We ran r2SCAN+rVV10 on BaAg2SiTe4 (space group I222) and found that its normalized first moment of the occupied Te 5s projected density of states about EF is -11.84 eV, its occupation n_5p per Te atom is 4.7 and its normalized first moment of the occupied Te 5p projected density of states about EF is -3.31 eV.

We ran r2SCAN+rVV10 on CsLaCdSe3 (space group Cmcm) and found that its hole effective mass along the a axis is 1.1 m_0, its hole effective mass along the b axis is 2.3 m_0 and its c-axis hole effective mass is 7.1 m_0.

We ran r2SCAN on Au2AgGa (space group P21/c) and found that its calculated bandgap is 0.00 eV.

We ran r2SCAN on MnNiIrGa (space group I-4m2) and found that its maximum ρλ over the transport axes is 35.6 ×10⁻¹⁶ Ω m².

When holes in AuAlS2 (space group P63/mmc) is calculated with r2SCAN + SOC, the absolute Seebeck coefficient S(T = 600 K) at doping level N = 1e+18 cm⁻³ is 749 uV/K, the absolute Seebeck coefficient S(T = 600 K) at doping level N = 1e+19 cm⁻³ is 551 uV/K, the absolute Seebeck coefficient S(T = 600 K) at doping level N = 1e+20 cm⁻³ is 355 uV/K and the absolute Seebeck coefficient S(T = 600 K) at doping level N = 1e+21 cm⁻³ is 183 uV/K.

We ran r2SCAN+rVV10 on TbH2Br (space group R-3m) and found that its cell volume per atom is 15.7 Å³ per atom.

We ran r2SCAN+rVV10 on Sb(0001) bonded to AlN(10−10) (wurtzite structure) (remark: this method failed its lab check) and found that its interfacial work of separation is 0.62 J/m2 and its work of adhesion (lesser of the work of separation and twice the metal surface energy) is 0.60 J/m2.

We ran r2SCAN shifted to the HSE06 gap on SrLaS2F (space group P4/nmm) and found that its calculated energy difference ΔE (absorption onset minus band gap) is 1.74 eV, its optical absorption edge at 10 μm⁻¹ (direct transitions only) is 3.54 eV, its linear absorption coefficient (direct transitions, 589 nm) is 0.45 per μm and its ideal solar cell efficiency η (thickness L = 0.5 μm, direct absorption) is 12.5 %.

We ran r2SCAN + SOC on negative charge carriers (e⁻) in stage-1 RbC8 (remark: The undoped crystal's own electrons and holes change the coefficient by 10 μV/K or more up to 10²⁰ per cm³ at 300 K, up to 10²⁰ at 600 K and up to 10²¹ at 900 K, and the second set's often at heavier doping and lower temperature too. Those values hang on the overlap, and on giving electrons and holes the same relaxation time. r2SCAN can close a real gap. HSE06 gives these bands no gap) and found that its absolute Seebeck coefficient S(T = 900 K) at doping level N = 1e+18 cm⁻³ is -20 uV/K, its absolute Seebeck coefficient S(T = 900 K) at doping level N = 1e+19 cm⁻³ is -20 uV/K, its absolute Seebeck coefficient S(T = 900 K) at doping level N = 1e+20 cm⁻³ is -20 uV/K and its absolute Seebeck coefficient S(T = 900 K) at doping level N = 1e+21 cm⁻³ is -18 uV/K.

We ran r2SCAN+rVV10 shifted to the HSE06 gap on TlAgSeCl6 (space group P312) and found that its ordinary-ray index of refraction at a wavelength of 589 nm is 2.39 and its nc(589 nm) is 2.34.

We ran r2SCAN+rVV10 on AgCuBr6 (space group P-1) and found that its E_above_hull is 64 meV/atom, its E_coh is 2.23 eV per atom and its calculated density is 4.49 g/cm³.

We ran r2SCAN on PaPt3 (space group P63/mmc) and found that its calculated density is 18.84 g/cm³, its E_compound − E_competing phases is -77 meV/atom, its E_coh is 6.95 eV per atom and its density of states at the Fermi level is 0.43 per eV per atom.

When the P_Si defect in spodumene (LiAlSi2O6) is calculated with HSE06, the (+1/−1) charge transition level above the VBM is 5.72 eV and the (+1/−1) charge transition level below the CBM is 1.82 eV.

We ran r2SCAN + SOC on NaPH2Se2 (space group C2/m) and found that its valence-band spin splitting Δv is 0.00 meV, its linear spin-splitting coefficient for holes is 0.00 eV Å, its conduction-electron spin splitting is 0.00 meV and its conduction band spin splitting parameter αc is 0.00 eV Å.

We ran r2SCAN on Y3Rh2IrSn3 (space group P-62m) and found that its density of states at the Fermi level is 0.95 per eV per atom.

We ran r2SCAN+rVV10 on CsBeScTe3 (space group Cmcm) and found that its E_above_hull is 0.0 meV/atom, its E_coh is 3.89 eV per atom, its calculated density is 4.89 g/cm³ and its formation energy with SOC is -1.146 eV per atom.

We ran r2SCAN on Ti4Cr9 (space group R-3m) and found that its cell volume per atom is 13.2 Å³ per atom.

We ran HSE06 on K3Ca(AsO4)2 (space group C2/m) and found that its calculated lowest direct bandgap is 2.81 eV.

We ran r2SCAN+rVV10 on the cubic NiSi2(111)/hexagonal Co(0001) interface and found that its interfacial work of separation is 3.34 J/m2, its shortest nearest-neighbour distance across the interface is 2.14 angstrom and its contact potential difference Φ(NiSi2) − Φ(Co) is -0.482 eV.

We ran r2SCAN on the 99Ru Mössbauer spectrum of CaRu2B2 (space group I4/mmm) and found that its Ru isomer shift relative to Ru metal is -0.09 mm/s, its eQV_zz(Ru) is 1.31 mm/s, its ruthenium electric field gradient (Vzz) is 16.9 ×10²¹ V/m² and its EFG asymmetry parameter η at the Ru site is 0.00.

When Co3TeO8 (space group R-3m) is calculated with r2SCAN+U+rVV10, the cobalt electric field gradient (Vzz) is 2.51 ×10²¹ V/m², the Co quadrupolar coupling constant CQ (absolute value) is 25.5 MHz, the highest zero-field quadrupole resonance frequency of the Co nuclei is 4.98 MHz, the tellurium electric field gradient (Vzz) is 11.7 ×10²¹ V/m² and the EFG asymmetry parameter η at the Te site is 0.00.

When MnPtCuZn (space group F-43m) is calculated with r2SCAN + SOC, the Cu orbital moment for magnetization along [1 −1 1] is 0.004 Bohr magnetons, the Pt orbital moment for magnetization along [110] is 0.019 Bohr magnetons and the Cu orbital moment for magnetization along [110] is 0.002 Bohr magnetons.

When Pd3Au3Zn2Al4 (space group P4/mmm) is calculated with r2SCAN, the cell volume per atom is 14.9 Å³ per atom.

When CsNa2VSe4 (space group I-42m) is calculated with r2SCAN + SOC, the r2SCAN band gap with spin-orbit coupling is 1.22 eV.

When Cu4Au3Zn (space group Immm) is calculated with r2SCAN, the Drude plasma frequency is 7.42 eV, the RMS Fermi velocity is 10.7 ×10⁵ m/s, the ρ·λ is 9.93 ×10⁻¹⁶ Ω m², the plasma frequency along the direction where it is lowest is 7.23 eV, the maximum plasma energy ħω_p is 7.53 eV and the resistivity scaling figure of merit ρλ for the best axis is 9.91 ×10⁻¹⁶ Ω m².

We ran r2SCAN on Ti5CrMn6 (space group Immm) (+3% [010] uniaxial strain) and found that its calculated bandgap is 0.00 eV.

We ran BEEF-vdW on Ag3Mn3VS8 (space group R-3m) (under biaxial strain of +1.5% in the (0001) plane, other dimensions fixed) and found that its DOS near EF (about ±0.4 eV) is 0.478 states/eV per atom, its spin polarization ratio near the Fermi energy is 44.82 % and its maximum spin magnetic moment on a single atom is 3.551 Bohr magnetons.

We ran r2SCAN on TiCr5 (space group Cmmm) and found that its Ti magnetic moment is -0.44 Bohr magnetons.

When K on Ba's site in BaMgAsF (space group P4/nmm) (in the growth that favours it most) is calculated with r2SCAN with HSE06 band edges, the E_f(q = 0, EF = E_VBM) is 1.55 eV and the E_f(q = -1, EF = E_VBM) is 1.63 eV.

We ran MACE-MPA-0 (machine-learned potential) on TiMnRhGe (space group F-43m) (ε_biax = +0.8% in the (001) plane) and found that its energy relative to the unstrained structure is 1.145 meV/atom and its average of the two in-plane principal stresses (tension taken as positive) is 1.655 GPa.

When the H_i defect in ordered Mg0.5Cd0.5Te0.5Se0.5 (space group R3m) (at the chemical potential limit most favorable to the defect) is calculated with r2SCAN+rVV10 with HSE06 band edges, the midgap formation energy is 1.88 eV.

We ran r2SCAN on the V_Sn-H_i associate in rutile SnO2 (space group P42/mnm) (remark: v_Sn–H_i can rearrange into a lower defect; v_Sn can rearrange into a lower defect) and found that its binding energy for V_Sn (q = -3) + H_i (q = +1) → (V_Sn-H_i) (q = -2) (energy released on pairing) is 3.00 eV.